Calculated properties

Au5GeSb [P4/mmm]
functional: MACE-MPA-0 (machine-learned potential)
cell volume: 140.1 Å³
number of atoms in the cell: 7

ordered Cd₀.₂₅Hg₀.₂₅Mg₀.₁₂₅Zn₀.₃₇₅Se [Cm]
functional: PET-MAD-S 1.6 (machine-learned potential)
cell volume (32 atoms): 841.4 Å³
volume per atom: 26.29 Å³

Sc₂S₃ (scandium sesquisulfide) [R3̄]
functional: r²SCAN
conventional cell volume (hexagonal axes): 652.5 Å³
number of atoms in the cell: 30

Ca2AuN [Cmcm]
functional: PET-OMAD-S (machine-learned potential)
unit cell volume: 305.5 Å³
number of atoms in the cell: 16

NaHI₂O₆ [C2/c]
functional: r²SCAN
unit cell volume: 651.2 Å³
number of formula units Z: 4
volume per atom: 16.28 Å³

Au [Fm-3m]
functional: AM05
cell volume (4 atoms): 68.86 Å³

SnPd₅ [R32]
functional: PET-MAD-S 1.6 (machine-learned potential)
cell volume V (hexagonal axes, Z = 3): 283.6 Å³

Al₆Ir₂CoNbTi₂ [Amm2]
functional: r²SCAN
unit cell volume: 348.4 Å³
number of formula units Z: 2
volume per atom: 14.52 Å³

L10 CuAu [P4/mmm]
functional: HISS+SOC
volume of the conventional unit cell: 29.34 Å³
number of atoms in the cell: 2

CuAl₂ (copper dialuminide) [I4/mmm]
functional: EAM (force field)
volume of the conventional unit cell (6 atoms): 91.23 Å³
volume per atom: 15.20 Å³

AlInO₃ [I4/mcm]
functional: PBE
unit cell volume: 205.3 Å³
number of atoms in the cell: 20

α-SnO [P4/nmm]
functional: r²SCAN
cell volume: 71.60 Å³
number of atoms in the cell: 4

Tl₂TeS₃ [Pnma]
functional: r2SCAN+rVV10
unit cell volume: 771.8 Å³
number of formula units Z: 4
volume per atom: 32.16 Å³

Li2TlBi [Fm-3m]
functional: r²SCAN
cell volume V: 366.2 Å³
number of atoms in the cell: 16

CrSc₂FeN₄ [C2]
functional: r2SCAN+rVV10
cell volume V: 325.8 Å³
number of formula units Z: 4

ordered Hg₀.₂₅Zn₀.₇₅S₀.₇₅Se₀.₂₅ [P3m1]
functional: MACE-MPA-0 (machine-learned potential)
cell volume (8 atoms): 181.8 Å³

BiIn₂RbI₆ [R3]
functional: r²SCAN
unit cell volume (hexagonal axes, Z = 3): 1470 Å³
volume per atom: 48.99 Å³

Ga₃AlN₃Sb [Cm]
functional: PBEsol
cell volume: 267.0 Å³
number of atoms in the cell: 16

MoTiF₆ [P2₁/c]
functional: r²SCAN
unit-cell volume (Z = 2): 220.2 Å³

WTi₃N₆ [Cmc2₁]
functional: r²SCAN
volume of the unit cell (40 atoms): 440.3 Å³

ordered Hf₁.₅Ti₀.₅Ru [Amm2]
functional: PBEsol
volume of the conventional unit cell (12 atoms): 205.8 Å³
volume per atom: 17.15 Å³

Sr2Cu3O5 [Immm]
functional: PBEsol
unit cell volume (20 atoms): 244.9 Å³

PbO₂ (lead(IV) oxide) [Pnma]
functional: SevenNet-0 (machine-learned potential)
unit cell volume (12 atoms): 169.8 Å³

Mg2HgCdSe4 [P3m1]
functional: PBEsol
cell volume V (8 atoms): 219.1 Å³

Zn₂Pt₈Fe [C2/m]
functional: r²SCAN
volume of the conventional unit cell (22 atoms): 324.3 Å³

ZnCoSi₂As₂ [R3m]
functional: MACE-MPA-0 (machine-learned potential)
remark: doubtful: it relaxed to a cell whose proportions differ from the given one's by over 8%
conventional cell volume (hexagonal axes): 298.3 Å³
number of atoms in the cell: 18
volume per atom: 16.57 Å³

Ta₃VB₄ [Pmm2]
functional: r²SCAN
volume of the conventional unit cell (Z = 1): 85.98 Å³

PtRh₃ [I4/mmm]
functional: PET-MAD-S 1.6 (machine-learned potential)
unit cell volume (8 atoms): 113.2 Å³

Al₂GaV [I4/mmm]
functional: r²SCAN
conventional cell volume (Z = 2): 115.3 Å³

ThCr2Si2-type BaPd2As2 [I4/mmm]
functional: RPBE
cell volume: 226.3 Å³
number of formula units Z: 2

Sr2PdPt [R3m]
functional: WC
cell volume (hexagonal axes, Z = 3): 378.7 Å³

Si (silicon)
functional: Tersoff (force field)
conventional cell volume: 160.3 Å³
number of atoms in the cell: 8